First-principles data

HfTiNbPd (P4mm)
functional: r2SCAN
mean Bader charge on hafnium atoms: 1.02 e
mean Bader charge on titanium atoms: 1.02 e
mean Bader charge on niobium atoms: -0.58 e
mean Bader charge on palladium atoms: -1.46 e

monoclinic CaBi₂O₄ (C2/m, #12), substitutional chlorine impurity at the oxygen site, 4i site at (0.37, 0, 0.04)
functional: r²SCAN with HSE06 band edges
remark: further charges may be stable
(+1/0) charge transition level above the VBM: 2.62 eV

non-crystalline (In₂O₃)₀.₆₅₈(SnO₂)₀.₂₉₁(Ga₂O₃)₀.₀₅₁
functional: r²SCAN+rVV10
remark: a learned potential made the glass; this method failed its lab check; its conductivities tend to be low
κ_AF(100 K): 0.450 W/m·K
κ_AF(150 K): 0.589 W/m·K
κ_AF(200 K): 0.686 W/m·K
κ_AF(250 K): 0.753 W/m·K
κ_AF(400 K): 0.855 W/m·K
κ_AF(500 K): 0.885 W/m·K

trigonal Zr₈Al₂C₃N₃ (P3̄m1, #164)
functional: r2SCAN
Zr 4d orbital occupancy per atom: 2.7
centroid of the occupied Zr 4d PDOS (E_F = 0): -3.11 eV
Al 3p orbital occupancy per atom: 2.2
centroid of the occupied Al 3p PDOS (E_F = 0): -2.16 eV
C 2p orbital occupancy per atom: 3.3
centroid of the occupied C 2p PDOS (E_F = 0): -2.92 eV

interface between CoSi₂ and SiGe(100)
functional: r²SCAN with HSE06 band edges
E_c − E_F at the interface: 0.72 eV
E_F − E_v at the interface: 0.32 eV

rhombohedral Rb₂HgNpBr₆ (R3, #146)
functional: r²SCAN+U
Np magnetic moment: 3.00 μB

rhombohedral WSSe (R3m, #160), (0001) plane strained biaxially by +1%
functional: BEEF-vdW
lowest optical-branch frequency at the BZ center (negative for an imaginary mode): 193.2 cm-1

R3̄ La₄Ti₃O₁₂(101̄4)/I4̄2d CuBSe₂(101) heterostructure
functional: r²SCAN+rVV10 with HSE06 band edges
ΔE_v (La₄Ti₃O₁₂ relative to CuBSe₂): -2.09 eV
ΔE_c (La₄Ti₃O₁₂ relative to CuBSe₂): 0.0626 eV

monoclinic Sc₄OsCl₄ (C2/c, #15)
functional: r²SCAN + SOC
remark: The undoped crystal's own electrons and holes change the coefficient by 10 μV/K or more up to 10¹⁸ per cm³ at 600 K and up to 10²⁰ at 900 K, and the second set's often at heavier doping and lower temperature too. Those values hang on the gap, and on giving electrons and holes the same relaxation time. r2SCAN usually makes a gap too narrow. HSE06 gives these bands a gap of 1.30 eV
Seebeck coefficient S of the undoped material at 600 K: 252 μV K⁻¹
Seebeck coefficient S of the undoped material at 900 K: 225 μV K⁻¹

triclinic C₁₇H₁₆N₂ (P1̄, #2)
functional: r²SCAN+rVV10
calculated E_g: 2.62 eV

cubic Ba₄AgZr₃O₁₂ (Im3̄m, #229)
functional: r2SCAN
EFG tensor eigenvalue V_zz for Ag: 0.00 ×10²¹ V/m²
EFG tensor eigenvalue V_zz for Ba: -0.41 ×10²¹ V/m²
Ba quadrupolar asymmetry parameter η_Q: 0.00
abs(C_Q) for Ba: 2.32 MHz
highest Ba NQR frequency: 1.16 MHz
EFG tensor eigenvalue V_zz for Zr: 8.86 ×10²¹ V/m²

non-crystalline (Al₂O₃)₀.₆₇(Y₂O₃)₀.₃₃
functional: r²SCAN+rVV10
remark: a learned potential made the glass
harmonic lattice specific heat C_V at 500 K: 0.750 J g⁻¹ K⁻¹
harmonic lattice specific heat C_V at 600 K: 0.783 J g⁻¹ K⁻¹

monoclinic MgZn₂O₃ (Cc, #9)
functional: r2SCAN
remark: signs depend on the cell's orientation
r33^ion: -0.47 pm/V
r11^ion: 0.50 pm/V
r62^ion: -0.44 pm/V
r21^ion: -0.44 pm/V
r13^ion: 0.36 pm/V
r51^ion: 0.29 pm/V

monoclinic YCuMgTe₃ (P2₁/m, #11)
functional: r²SCAN + SOC
remark: The undoped crystal's own electrons and holes change the coefficient by 10 μV/K or more up to 10¹⁸ per cm³ at 600 K and up to 10¹⁹ at 900 K, and the second set's often at heavier doping and lower temperature too. Those values hang on the gap, and on giving electrons and holes the same relaxation time. r2SCAN usually makes a gap too narrow. HSE06 gives these bands a gap of 0.88 eV
largest principal value of the undoped σ/τ tensor at 300 K: 0.00013 ×10¹⁸ per Ω m s
largest principal value of the undoped σ/τ tensor at 600 K: 0.053 ×10¹⁸ per Ω m s
largest principal value of the undoped σ/τ tensor at 900 K: 0.51 ×10¹⁸ per Ω m s
undoped σ/τ along the second-best conducting axis at 300 K: 6e-05 ×10¹⁸ per Ω m s
undoped σ/τ along the second-best conducting axis at 600 K: 0.025 ×10¹⁸ per Ω m s
undoped σ/τ along the second-best conducting axis at 900 K: 0.23 ×10¹⁸ per Ω m s

hydrogenated amorphous silicon, with 10% H, hydrogen vacancy
functional: HSE06
remark: this method missed its lab check in oxides; a learned potential made the glass
σ of the vertical level E − E_V over sites, q = 0 → -1: 0.16 eV

orthorhombic Pb₄SSeTe₂ (Imma, #74), +3% [010]/[001] shear strain
functional: PBEsol
remark: doubtful: the gap is so narrow that the bands may be inverted
hole effective mass m_h* harmonically averaged over directions: 0.104 m_e

orthorhombic Tb₂SnS₅ (Pbam, #55)
functional: r²SCAN + SOC
remark: The undoped crystal's own electrons and holes change the coefficient by 10 μV/K or more up to 10¹⁹ per cm³ at 600 K and up to 10²⁰ at 900 K, and the second set's often at heavier doping and lower temperature too. Those values, of which some even have their sign reversed, hang on the gap, and on giving electrons and holes the same relaxation time. r2SCAN usually makes a gap too narrow. In the DFT code and without spin-orbit coupling, HSE06 gives these bands a gap of 0.93 eV
undoped electrical conductivity over relaxation time at 300 K: 0.00026 ×10¹⁸ per Ω m s
undoped electrical conductivity over relaxation time at 600 K: 0.067 ×10¹⁸ per Ω m s
undoped electrical conductivity over relaxation time at 900 K: 0.56 ×10¹⁸ per Ω m s

orthorhombic GaIn₂P₃ (Imm2, #44)
functional: PBEsol
lowest optical-branch frequency at the BZ center (negative for an imaginary mode): 67.18 cm-1
orientation-averaged phonon thermal conductivity at 300 K: 39.72 W/m·K
direction-averaged lattice contribution to the thermal conductivity at 300 K with every element isotopically pure: 40.50 W/m·K

monoclinic TiSi₂O₆ (C2/c, #15), temp. 300 K
functional: r2SCAN
frequency at which the normalised accumulated lattice thermal conductivity for 100 nm crystallites reaches 50%: 125 cm-1
frequency at which the normalised accumulated lattice thermal conductivity for 100 nm crystallites reaches 90%: 347 cm-1

CdHfO3 (R-3)
functional: r2SCAN
lowest optical-branch frequency at the BZ center (negative for an imaginary mode): 105.9 cm-1

Zr6Cu5Ga (Immm)
functional: r2SCAN
EFG tensor eigenvalue V_zz for Ga: -0.89 ×10²¹ V/m²
Ga quadrupolar asymmetry parameter η_Q: 0.29
abs(C_Q) for Ga: 3.70 MHz
highest Ga NQR frequency: 1.88 MHz

tetragonal Sr₂Zn₄Ga₃Si (P4̄m2, #115)
functional: r2SCAN
optical reflectivity R at 450 nm: 51 %
optical reflectivity R at 550 nm: 52 %
optical reflectivity R at 633 nm: 49 %
optical reflectivity R at 650 nm: 50 %

AcBeZrN3 (P21/m)
functional: r2SCAN
electron density-of-states effective mass: 0.68 m_e
300 K effective density of conduction-band states N_C: 1.4e+19 per cm³
energy separation to the next conduction band: 1.14 eV
hole mass: 1.1 m_e
DOS effective mass m*_DOS (holes): 1.8 m_e
N_V (300 K): 5.9e+19 per cm³

antiperovskite Ho₃AlC
functional: HSE06
Seebeck coefficient S of the undoped material at 300 K: -32 μV K⁻¹
Seebeck coefficient S of the undoped material at 600 K: -31 μV K⁻¹
Seebeck coefficient S of the undoped material at 900 K: -25 μV K⁻¹

tetragonal La₅Au₂In (I4/mcm, #140)
functional: r2SCAN
net spin moment with SOC: 1.20 μB per formula unit

MgCd5S4Te2 (Cm), Cu substituting for Cd (site 3 of 5), 1 in 15
functional: r2SCAN
lattice parameter a: 15.89 Å
b-axis lattice constant: 4.206 Å
c: 10.21 Å
mean dopant–neighbour distance over the 4 closest atoms: 2.451 Å
relative change in volume per atom: -1.948 %

crystalline Nb₃Al/amorphous HfO₂, interfacial oxygen 7 nm⁻²
functional: r²SCAN with HSE06 band edges
remark: a learned potential made the glass; doubtful
E_F − E_v at the interface: 4.009 eV

ZnTi2VN2 (P63/mmc)
functional: PBEsol
net magnetization: 0.00 Bohr magnetons per atom

NaLaCo2O5 (P21/m)
functional: r2SCAN
average volume per atom: 11.2 Å3/atom

monoclinic PbTiO₃ (C2/m, #12)
functional: r²SCAN+rVV10
single-crystal elastic constant C11: 177 GPa
single-crystal elastic constant C12: 83.7 GPa
single-crystal elastic constant C13: 57.0 GPa
single-crystal elastic constant C22: 226 GPa
single-crystal elastic constant C23: 73.1 GPa
single-crystal elastic constant C33: 81.1 GPa

CsPb2HgBr8 (P-1)
functional: r²SCAN+rVV10
plasma frequency: 2.06 eV
RMS Fermi velocity: 11.3 ×10⁵ m/s
ρλ: 131 ×10⁻¹⁶ Ω m²
lowest plasma frequency ω_p: 0.01 eV
maximum plasma frequency: 3.56 eV
ρ × λ (best axis): 43.5 ×10⁻¹⁶ Ω m²

tetragonal Rb₄TaNb₃N₈ (P4̄, #81), at the lattice parameters of K₄TaNb₃N₈
functional: HSE06
calculated minimum vertical band gap: 3.227 eV
median photon energy hν for optical transitions: 6.431 eV